Within r²SCAN, MgZnO2 [I-42d] is found to have a maximum longitudinal piezoelectric stress coefficient of 0.90 C/m2, a maximum longitudinal piezoelectric strain constant of 6.0 pC/N, a maximum shear piezoelectric response d$_{shear}$ of 10.4 pC/N, a hydrostatic piezoelectric strain coefficient (magnitude) of 0.0 pC/N, a maximum longitudinal piezoelectric voltage coefficient g$_{33}$* of 85.5 mV m/N and a maximum thickness-mode electromechanical coupling coefficient k_t² of 5.3 %.
Within r²SCAN, BeSnN$_2$ [Pna2$_1$] is found to have a maximum longitudinal piezoelectric stress coefficient of 0.93 C/m2, a maximum longitudinal piezoelectric strain constant of 3.6 pC/N, a maximum shear piezoelectric response d$_{shear}$ of 4.7 pC/N, a hydrostatic piezoelectric strain coefficient (magnitude) of 0.2 pC/N, a maximum longitudinal piezoelectric voltage coefficient g$_{33}$* of 31.0 mV m/N and a maximum thickness-mode electromechanical coupling coefficient k_t² of 2.2 %.
Within r2SCAN+rVV10 and r2SCAN, ZnInGaTe$_2$Se$_2$ [C2] is found to have a maximum longitudinal piezoelectric stress coefficient of 0.20 C/m2, a maximum longitudinal piezoelectric strain constant of 3.5 pC/N, a maximum shear piezoelectric response d$_{shear}$ of 6.6 pC/N, a hydrostatic piezoelectric strain coefficient (magnitude) of 0.2 pC/N, a maximum longitudinal piezoelectric voltage coefficient g$_{33}$* of 36.6 mV m/N and a maximum thickness-mode electromechanical coupling coefficient k_t² of 0.5 %.
Within r²SCAN, LuY$_7$O$_{12}$ [I2$_1$2$_1$2$_1$] is found to have a maximum longitudinal piezoelectric stress coefficient of 0.01 C/m2, a maximum longitudinal piezoelectric strain constant of 0.1 pC/N, a maximum shear piezoelectric response d$_{shear}$ of 0.3 pC/N, a hydrostatic piezoelectric strain coefficient (magnitude) of 0.0 pC/N, a maximum longitudinal piezoelectric voltage coefficient g$_{33}$* of 0.7 mV m/N and a maximum thickness-mode electromechanical coupling coefficient k_t² of 0.0 %.
RbGa3(SeO3)2F6 [P63mc] was studied in r²SCAN, where its maximum longitudinal piezoelectric stress coefficient equals 0.22 C/m2, its maximum longitudinal piezoelectric strain constant equals 5.5 pC/N, its maximum shear piezoelectric response d$_{shear}$ equals 12.3 pC/N, its hydrostatic piezoelectric strain coefficient (magnitude) equals 3.8 pC/N, its maximum longitudinal piezoelectric voltage coefficient g$_{33}$* equals 76.1 mV m/N and its maximum thickness-mode electromechanical coupling coefficient k_t² equals 1.1 %.
Within r2SCAN+U and HSE06, CaMn$_2$SnO$_6$ [R3] is found to have a maximum longitudinal piezoelectric stress coefficient of 1.19 C/m2, a maximum longitudinal piezoelectric strain constant of 7.4 pC/N, a maximum shear piezoelectric response d$_{shear}$ of 6.8 pC/N, a hydrostatic piezoelectric strain coefficient (magnitude) of 5.5 pC/N, a maximum longitudinal piezoelectric voltage coefficient g$_{33}$* of 58.3 mV m/N and a maximum thickness-mode electromechanical coupling coefficient k_t² of 6.1 %.
Within r²SCAN, Mg$_4$P$_6$N$_{12}$S [I$\bar{4}$3m] is found to have a maximum longitudinal piezoelectric stress coefficient of 0.33 C/m2, a maximum longitudinal piezoelectric strain constant of 1.8 pC/N, a maximum shear piezoelectric response d$_{shear}$ of 3.0 pC/N, a hydrostatic piezoelectric strain coefficient (magnitude) of 0.0 pC/N, a maximum longitudinal piezoelectric voltage coefficient g$_{33}$* of 26.4 mV m/N and a maximum thickness-mode electromechanical coupling coefficient k_t² of 0.6 %.
Within r2SCAN+rVV10 and r2SCAN, MgCdTeSe [Cc] is found to have a maximum longitudinal piezoelectric stress coefficient of 0.21 C/m2, a maximum longitudinal piezoelectric strain constant of 5.2 pC/N, a maximum shear piezoelectric response d$_{shear}$ of 9.0 pC/N, a hydrostatic piezoelectric strain coefficient (magnitude) of 0.4 pC/N, a maximum longitudinal piezoelectric voltage coefficient g$_{33}$* of 67.2 mV m/N and a maximum thickness-mode electromechanical coupling coefficient k_t² of 0.8 %.
Within r²SCAN, Ti$_2$Ni$_2$GaBi [I$\bar{4}$2d] is found to have a maximum longitudinal piezoelectric stress coefficient of 0.63 C/m2, a maximum longitudinal piezoelectric strain constant of 4.3 pC/N, a maximum shear piezoelectric response d$_{shear}$ of 8.3 pC/N, a hydrostatic piezoelectric strain coefficient (magnitude) of 0.0 pC/N, a maximum longitudinal piezoelectric voltage coefficient g$_{33}$* of 16.3 mV m/N and a maximum thickness-mode electromechanical coupling coefficient k_t² of 0.7 %.
Na$_3$B$_3$O$_4$(OH)$_4$ [Cc] was studied in r²SCAN, where its maximum longitudinal piezoelectric stress coefficient equals 0.59 C/m2, its maximum longitudinal piezoelectric strain constant equals 12.3 pC/N, its maximum shear piezoelectric response d$_{shear}$ equals 19.1 pC/N, its hydrostatic piezoelectric strain coefficient (magnitude) equals 9.4 pC/N, its maximum longitudinal piezoelectric voltage coefficient g$_{33}$* equals 176 mV m/N and its maximum thickness-mode electromechanical coupling coefficient k_t² equals 5.0 %.
Within r²SCAN, Ba$_8$Bi$_4$O$_{17}$ [P1] is found to have a maximum longitudinal piezoelectric stress coefficient of 0.45 C/m2, a maximum longitudinal piezoelectric strain constant of 5.8 pC/N, a maximum shear piezoelectric response d$_{shear}$ of 9.6 pC/N, a hydrostatic piezoelectric strain coefficient (magnitude) of 2.9 pC/N, a maximum longitudinal piezoelectric voltage coefficient g$_{33}$* of 30.1 mV m/N and a maximum thickness-mode electromechanical coupling coefficient k_t² of 1.1 %.
Within r2SCAN+rVV10 and r2SCAN, Cs2S3 [Cmc21] is found to have a maximum longitudinal piezoelectric stress coefficient of 0.09 C/m2, a maximum longitudinal piezoelectric strain constant of 7.9 pC/N, a maximum shear piezoelectric response d$_{shear}$ of 15.9 pC/N, a hydrostatic piezoelectric strain coefficient (magnitude) of 0.8 pC/N, a maximum longitudinal piezoelectric voltage coefficient g$_{33}$* of 142 mV m/N and a maximum thickness-mode electromechanical coupling coefficient k_t² of 0.7 %.
WMoS$_4$ [P$\bar{6}$m2] was studied in r2SCAN+rVV10 and r2SCAN, where its maximum longitudinal piezoelectric stress coefficient equals 0.09 C/m2, its maximum longitudinal piezoelectric strain constant equals 0.5 pC/N, its maximum shear piezoelectric response d$_{shear}$ equals 1.0 pC/N, its hydrostatic piezoelectric strain coefficient (magnitude) equals 0.0 pC/N, its maximum longitudinal piezoelectric voltage coefficient g$_{33}$* equals 3.8 mV m/N and its maximum thickness-mode electromechanical coupling coefficient k_t² equals 0.0 %.
orthorhombic lithium aluminum selenide [Pna2_1, No. 33] was studied in r²SCAN, where its maximum longitudinal piezoelectric stress coefficient equals 0.23 C/m2, its maximum longitudinal piezoelectric strain constant equals 4.5 pC/N, its maximum shear piezoelectric response d$_{shear}$ equals 7.0 pC/N, its hydrostatic piezoelectric strain coefficient (magnitude) equals 0.4 pC/N, its maximum longitudinal piezoelectric voltage coefficient g$_{33}$* equals 68.9 mV m/N and its maximum thickness-mode electromechanical coupling coefficient k_t² equals 1.0 %.
Within r²SCAN, ZnAlPSe [R3m] is found to have a maximum longitudinal piezoelectric stress coefficient of 0.13 C/m2, a maximum longitudinal piezoelectric strain constant of 0.9 pC/N, a maximum shear piezoelectric response d$_{shear}$ of 1.3 pC/N, a hydrostatic piezoelectric strain coefficient (magnitude) of 0.9 pC/N, a maximum longitudinal piezoelectric voltage coefficient g$_{33}$* of 10.1 mV m/N and a maximum thickness-mode electromechanical coupling coefficient k_t² of 0.1 %.
GaMoO$_4$ [I4$_1$md] was studied in r2SCAN+U and HSE06, where its maximum longitudinal piezoelectric stress coefficient equals 2.25 C/m2, its maximum longitudinal piezoelectric strain constant equals 7.4 pC/N, its maximum shear piezoelectric response d$_{shear}$ equals 6.8 pC/N, its hydrostatic piezoelectric strain coefficient (magnitude) equals 4.7 pC/N, its maximum longitudinal piezoelectric voltage coefficient g$_{33}$* equals 41.4 mV m/N and its maximum thickness-mode electromechanical coupling coefficient k_t² equals 7.9 %.
NH4Be2(BO3)F2 [R3] was studied in r2SCAN+rVV10 and r2SCAN, where its maximum longitudinal piezoelectric stress coefficient equals 0.22 C/m2, its maximum longitudinal piezoelectric strain constant equals 6.3 pC/N, its maximum shear piezoelectric response d$_{shear}$ equals 4.9 pC/N, its hydrostatic piezoelectric strain coefficient (magnitude) equals 6.4 pC/N, its maximum longitudinal piezoelectric voltage coefficient g$_{33}$* equals 157 mV m/N and its maximum thickness-mode electromechanical coupling coefficient k_t² equals 3.5 %.
Cu$_2$GeO$_3$ [Cc] was studied in r²SCAN, where its maximum longitudinal piezoelectric stress coefficient equals 0.66 C/m2, its maximum longitudinal piezoelectric strain constant equals 14.2 pC/N, its maximum shear piezoelectric response d$_{shear}$ equals 20.8 pC/N, its hydrostatic piezoelectric strain coefficient (magnitude) equals 7.3 pC/N, its maximum longitudinal piezoelectric voltage coefficient g$_{33}$* equals 141 mV m/N and its maximum thickness-mode electromechanical coupling coefficient k_t² equals 5.5 %.
Within r²SCAN, NaHg$_2$O$_2$I [P6$_2$22] is found to have a maximum longitudinal piezoelectric stress coefficient of 0.00 C/m2, a maximum longitudinal piezoelectric strain constant of 0.0 pC/N, a hydrostatic piezoelectric strain coefficient (magnitude) of 0.0 pC/N, a maximum longitudinal piezoelectric voltage coefficient g$_{33}$* of 0.0 mV m/N, a maximum thickness-mode electromechanical coupling coefficient k_t² of 0.0 % and a maximum TSM electromechanical coupling k² of 0.2 %.
Cu$_2$InGaTe$_2$Se$_2$ [C2] was studied in r2SCAN+rVV10 and r2SCAN, where its maximum longitudinal piezoelectric stress coefficient equals 0.02 C/m2, its maximum longitudinal piezoelectric strain constant equals 0.6 pC/N, its maximum shear piezoelectric response d$_{shear}$ equals 1.2 pC/N, its hydrostatic piezoelectric strain coefficient (magnitude) equals 0.1 pC/N, its maximum longitudinal piezoelectric voltage coefficient g$_{33}$* equals 4.8 mV m/N and its maximum thickness-mode electromechanical coupling coefficient k_t² equals 0.0 %.
Within r2SCAN+U and HSE06, ZrV$_2$O$_6$ [Cm] is found to have a maximum longitudinal piezoelectric stress coefficient of 2.21 C/m2, a maximum longitudinal piezoelectric strain constant of 18.0 pC/N, a maximum shear piezoelectric response d$_{shear}$ of 23.5 pC/N, a hydrostatic piezoelectric strain coefficient (magnitude) of 8.3 pC/N, a maximum longitudinal piezoelectric voltage coefficient g$_{33}$* of 40.1 mV m/N and a maximum thickness-mode electromechanical coupling coefficient k_t² of 5.5 %.
WO$_2$(TeO$_3$) [Cc] was studied in r²SCAN, where its maximum longitudinal piezoelectric stress coefficient equals 5.15 C/m2, its maximum longitudinal piezoelectric strain constant equals 83.5 pC/N, its maximum shear piezoelectric response d$_{shear}$ equals 104 pC/N, its hydrostatic piezoelectric strain coefficient (magnitude) equals 52.1 pC/N, its maximum longitudinal piezoelectric voltage coefficient g$_{33}$* equals 138 mV m/N and its maximum thickness-mode electromechanical coupling coefficient k_t² equals 67.9 %.
AgCrSe2 [R3m] was studied in r2SCAN and PBEsol+U, where its maximum longitudinal piezoelectric stress coefficient equals 0.24 C/m2, its maximum longitudinal piezoelectric strain constant equals 2.8 pC/N, its maximum shear piezoelectric response d$_{shear}$ equals 5.2 pC/N, its hydrostatic piezoelectric strain coefficient (magnitude) equals 0.6 pC/N, its maximum longitudinal piezoelectric voltage coefficient g$_{33}$* equals 16.9 mV m/N and its maximum thickness-mode electromechanical coupling coefficient k_t² equals 0.3 %.
Ag$_3$PS$_4$ [Pmn2$_1$] was studied in r²SCAN, where its maximum longitudinal piezoelectric stress coefficient equals 0.79 C/m2 and its maximum effective transverse piezoelectric coefficient e$_{31}$,f equals 1.18 C/m2.